rhombohedral Zr2CN (R-3m)
functional: r²SCAN
abs. cross section per particle volume (small sphere in water, 400–700 nm): 23 μm²/μm³
abs. cross section per particle volume (small sphere in water, 700–1350 nm): 12 μm²/μm³

monoclinic Sr5Zn4 (C2/m)
functional: r²SCAN
abs. cross section per particle volume (small sphere in water, 400–700 nm): 52 μm²/μm³
abs. cross section per particle volume (small sphere in water, 700–1350 nm): 5.5 μm²/μm³

monoclinic La4Sb2AsTe (P2/m)
functional: r2SCAN+rVV10
abs. cross section per particle volume (small sphere in water, 400–700 nm): 11 μm²/μm³
abs. cross section per particle volume (small sphere in water, 700–1350 nm): 3.5 μm²/μm³

orthorhombic ordered Ba0.5Sr0.5Sn0.5Ge0.5 (Amm2)
functional: r²SCAN
abs. cross section per particle volume (small sphere in water, 400–700 nm): 10 μm²/μm³
abs. cross section per particle volume (small sphere in water, 700–1350 nm): 5.0 μm²/μm³